Simulation summary

compound & space group & system & method & remark & result & observed \\
\hline
Ba5Ga6O14 & Cmc21 & - & HSE06 & - & electronic permittivity 3.23; refractive index 1.80; birefringence 0.016; reflectance below the gap 0.081; electronic polarisability 41.3 Å³ per formula unit & - \\
Mn3Co20B6 & Fm-3m & temp. 300 K & r2SCAN & - & cubic forces at classical thermal displacements percent of harmonic 15; four phonon percent of heat carrying phonons scattering 3; tunnelling percent of conductivity 5 & - \\
SrGa2P2 & R-3m & - & HSE06 + spin-orbit coupling & - & undoped carriers of each sign (300 K) 1.8e+14 per cm³; undoped carriers of each sign (600 K) 1.2e+17 per cm³; undoped carriers of each sign (900 K) 1.4e+18 per cm³ & - \\
Cs6Ta5NbBrF35 & P1 & - & HSE06 & - & computed band gap 4.96 eV & - \\
CuAlGeSe4 & I-4 & electrons as charge carriers & r2SCAN + spin-orbit coupling & - & Seebeck coefficient at 900 K (doping 1e+18 per cm³) -654 μV/K; Seebeck coefficient at 900 K (doping 1e+19 per cm³) -462 μV/K; Seebeck coefficient at 900 K (doping 1e+20 per cm³) -271 μV/K; Seebeck coefficient at 900 K (doping 1e+21 per cm³) -113 μV/K & - \\
Ni2Cu2Al & I4/mmm & +1% isotropic strain within the (001) plane & r2SCAN & without LO-TO splitting & highest zone-center phonon frequency 333 cm⁻¹ & - \\
RbCaRu2O8 & P-3m1 & - & r2SCAN & - & states at the Fermi level per eV per atom of its element (Ca 3d) 0.065; states at the Fermi level per eV per atom of its element (Ru 4d) 1.56; states at the Fermi level per eV per atom of its element (O 2p) 0.63 & - \\
In5Bi2Te & I4/mcm & - & r2SCAN+rVV10 & - & spin polarisation of the current, negative for the minority spin 0.00 %; root-mean-square Fermi velocity 5.48 10⁵ m/s; lowest plasma frequency of any direction 2.63 eV; resistivity times mean free path 21.9 10⁻¹⁶ Ω m²; resistivity times mean free path, along the best axis 17.8 10⁻¹⁶ Ω m²; resistivity times mean free path, along the worst axis 41.5 10⁻¹⁶ Ω m² & - \\
Sr2Rh2Sn & Fdd2 & - & r2SCAN & - & permittivity at 633 nm (ε1) -0.50; permittivity at 633 nm (ε2) 15 & - \\
K2AgPu3O12 & C2/m & - & r2SCAN & - & electron mass (at 20° from the normal to the ab plane) 1.3 m_e; electron mass (along b) 1.6 m_e & - \\
CrFeSb & F-43m & - & r2SCAN & - & magnetisation 0.23 T; spin polarisation at Fermi level 87 % & - \\
Sn2Sb2Se5 & P-3m1 & - & r2SCAN+rVV10 & - & formation energy -0.34 eV per atom & Sn2Sb2Se5 (phase not stated): formation enthalpy -0.3899 eV/atom (298 K, EMF) \\
Tl4AgGaTe4 & P-42m & - & HSE06 & - & computed least direct gap 1.43 eV; computed band gap with spin-orbit coupling 0.55 eV & - \\
KB21H18 & C2 & electrons & r2SCAN + spin-orbit coupling & - & Seebeck coefficient at 600 K (doping 1e+18 per cm³) -733 μV/K; Seebeck coefficient at 600 K (doping 1e+19 per cm³) -534 μV/K; Seebeck coefficient at 600 K (doping 1e+20 per cm³) -336 μV/K; Seebeck coefficient at 600 K (doping 1e+21 per cm³) -133 μV/K & - \\
NbV2Ga4 & I4/mmm & - & r2SCAN & - & nearest neighbours (Ga–Ga) 2.53 Å; nearest neighbours (V–V) 2.58 Å; nearest neighbours (Nb–Ga) 2.72 Å & - \\
NaAg2Bi3Se6 & C2/m & - & r2SCAN+rVV10 & - & band centre from the valence band top (filled shells, Se 4p) -2.69 eV & - \\
La2AuSn & Amm2 & - & r2SCAN & - & elastic constant (C11) 87.0 GPa; elastic constant (C12) 52.6 GPa; elastic constant (C13) 41.2 GPa; elastic constant (C22) 87.1 GPa; elastic constant (C23) 45.7 GPa; elastic constant (C33) 90.2 GPa & - \\
La2Pt4AgGa3 & P-4m2 & - & r2SCAN & - & permittivity at 633 nm (ε1) -4.5; permittivity at 633 nm (ε2) 13 & - \\
C6H9IS3 & P-1 & - & r2SCAN+rVV10 & - & electrons per atom (filled shells, C 2p) 3.1; electrons per atom (filled shells, H 1s) 0.6; band centre from the valence band top (filled shells, H 1s) -5.51 eV; electrons per atom (filled shells, S 3p) 4.0; electrons per atom (filled shells, I 5p) 5.7; band centre from the valence band top (filled shells, I 5p) -0.14 eV & - \\
CuZn(110)/N-terminated tungsten carbide-structured TaN(0001) & - & - & r2SCAN+rVV10 & - & work of separation 2.94 J/m²; work of adhesion (at most twice the metal's surface energy) 2.94 J/m²; contact angle 35 degrees; spacing 1.60 Å & - \\
kappa-Al2O3 & - & temp. 300 K & r2SCAN & - & cubic forces at classical thermal displacements percent of harmonic 11; four phonon percent of heat carrying phonons scattering 11; tunnelling percent of conductivity 12 & - \\
WMo3As8Te8 & P3m1 & - & vdW-DF3-opt2 & - & net magnetic moment 0.00 μB per atom & - \\
Cu3PSe2S2 & Pmn21 & light: 638, lifetime: 1, gap: HSE06, bands: semilocal & AMSET (on r2SCAN's bands) & - & mobility of electrons in the cell 188.7 cm²/(V s); mobility of holes in the cell 104.8 cm²/(V s) & - \\
MoIrPt & Imm2 & - & r2SCAN & - & field gradient Vzz (Mo) -2.79 ×10²¹ V/m²; quadrupole coupling size (Mo) 1.48 MHz; highest NQR line (Mo) 0.441 MHz & - \\